EuBe3Al2O7 (Cm) by r²SCAN => density 4.70 g/cm³, energy above competing phases 61 meV/atom, cohesive energy 6.21 eV/atom
Ir<sub>2</sub>CaB<sub>2</sub> (I4/mmm, #139) by PBE => density 9.84 g/cm³, cohesive energy 6.37 eV/atom, states at Fermi level 0.10 per eV per atom
FeB-type HfB (Pnma) by r²SCAN => density 12.17 g/cm³, energy above competing phases 14 meV/atom, cohesive energy 7.07 eV/atom, states at Fermi level 0.37 per eV per atom; vs lab value: density = 12.19 g/cm³ (orthorhombic, theoretical density)
RhReAs2Te2 (P21) by r2SCAN+rVV10 => density 9.48 g/cm³, energy above competing phases 23 meV/atom, cohesive energy 4.51 eV/atom
CoCs<sub>4</sub>O<sub>2</sub>I (C2/c, #15) by r²SCAN => density 4.67 g/cm³, cohesive energy 3.00 eV/atom
Gd<sub>2</sub>CI<sub>2</sub> (P-3m1, #164) by r2SCAN+rVV10 => density 6.96 g/cm³, energy above competing phases 50 meV/atom, cohesive energy 4.97 eV/atom
B19 IrMo by r²SCAN => density 16.24 g/cm³, energy above competing phases -69 meV/atom, cohesive energy 6.72 eV/atom, states at Fermi level 0.65 per eV per atom
Ba2MgBi6 (Fm-3m) by r2SCAN+rVV10 => density 8.50 g/cm³, cohesive energy 2.87 eV/atom, states at Fermi level 0.59 per eV per atom
Ru<sub>2</sub>FeTa (Fm-3m, #225) by r²SCAN => density 12.54 g/cm³, cohesive energy 6.62 eV/atom, states at Fermi level 0.24 per eV per atom
BiAsTeS2 (P21/c) by r²SCAN => density 5.52 g/cm³, energy above competing phases 50 meV/atom, cohesive energy 2.87 eV/atom
Sn<sub>2</sub>Ti<sub>5</sub>C<sub>4</sub> (R-3m, #166) by r²SCAN => density 5.99 g/cm³, energy above competing phases 44 meV/atom, cohesive energy 6.29 eV/atom, states at Fermi level 0.18 per eV per atom
Na2Cu3MgO6 (P-1) by r²SCAN => density 4.62 g/cm³, cohesive energy 4.07 eV/atom
AlSbO4 (Cmmm) by r²SCAN => density 5.77 g/cm³, cohesive energy 5.22 eV/atom
Nb<sub>4</sub>O<sub>5</sub> (I4/mmm, #139) by r²SCAN => density 6.25 g/cm³, energy above competing phases 479 meV/atom, cohesive energy 6.38 eV/atom, states at Fermi level 1.26 per eV per atom
ReZn (P-3m1) by r²SCAN => density 14.49 g/cm³, cohesive energy 4.51 eV/atom, states at Fermi level 0.389 per eV per atom
PtFeSb (F-43m, #216) by r²SCAN => density 10.63 g/cm³, energy above competing phases 163 meV/atom, cohesive energy 4.53 eV/atom
NaPt2O4 (P-1) by r2SCAN+rVV10 => density 8.55 g/cm³, energy above competing phases 167 meV/atom, cohesive energy 4.35 eV/atom
PdNi<sub>3</sub>Li<sub>2</sub>Ge<sub>2</sub> (R3m, #160) by r²SCAN => density 7.79 g/cm³, cohesive energy 3.99 eV/atom, states at Fermi level 0.56 per eV per atom
OsTb<sub>3</sub> (P4<sub>2</sub>/nbc, #133), treated as non-magnetic by r²SCAN => density 10.88 g/cm³, states at Fermi level 1.157 per eV per atom
Mg2Mn3Se3S2 (I4/mmm) by r²SCAN => density 4.48 g/cm³, energy above competing phases 41 meV/atom, cohesive energy 3.85 eV/atom
Ti<sub>3</sub>Mn<sub>3</sub>O<sub>8</sub> (P222<sub>1</sub>, #17) by r2SCAN+U => density 4.45 g/cm³, energy above competing phases 16 meV/atom
Au<sub>2</sub>ZnO<sub>4</sub> (Fddd, #70) by r²SCAN => density 9.08 g/cm³, energy above competing phases 74 meV/atom, cohesive energy 3.31 eV/atom
Ru<sub>7</sub>Sc<sub>12</sub> (Im-3, #204), treated as non-magnetic by r²SCAN => density 5.59 g/cm³, cohesive energy 5.15 eV/atom, states at Fermi level 1.17 per eV per atom
NiCo<sub>3</sub>Ca<sub>2</sub>B<sub>4</sub> (C222, #21) by r²SCAN => density 4.83 g/cm³, energy above competing phases 19 meV/atom, cohesive energy 5.12 eV/atom, states at Fermi level 0.33 per eV per atom
IrRh<sub>4</sub>Sc<sub>2</sub>P<sub>2</sub> (P4/mmm, #123) by PBEsol => density 9.55 g/cm³, states at Fermi level 0.45 per eV per atom
CoCuO<sub>2</sub> delafossite by r²SCAN => density 6.56 g/cm³, energy above competing phases -60 meV/atom, cohesive energy 4.69 eV/atom
Ta (Im-3m, #229), under biaxial strain of +2% in the (001) plane by PBEsol => density 16.74 g/cm³, mean distance to the nearest neighbour 2.858 Å, shortest distance from Ta to its first shell of neighbours 2.858 Å, longest distance from Ta to its first shell of neighbours 2.858 Å, strain normal to the (001) plane -2.392 %; vs lab value: unstrained Ta (Im-3m): density = 16600 kg/m³, or 16.6 g/cm³ (at STP)
cubic perovskite UKO<sub>3</sub> by PBE => density 6.65 g/cm³, energy above competing phases -65 meV/atom, cohesive energy 6.20 eV/atom
Rb5BiO5 (P1) by r²SCAN => density 4.80 g/cm³, energy above competing phases -6 meV/atom, cohesive energy 3.19 eV/atom
AlSeBr (Pmn2<sub>1</sub>, #31) by r2SCAN+rVV10 => density 3.73 g/cm³, energy above competing phases -22 meV/atom, cohesive energy 3.77 eV/atom; vs lab value: AlSeBr (monoclinic, P21/m): density = 2.98 g/cm³
K3Hg2In3O8 (P-1) by r²SCAN => density 6.54 g/cm³, energy above competing phases 5 meV/atom, cohesive energy 3.55 eV/atom
Al<sub>2</sub>Ni<sub>3</sub>F<sub>15</sub> (Cm, #8) by r2SCAN+U => density 3.59 g/cm³, energy above competing phases 74 meV/atom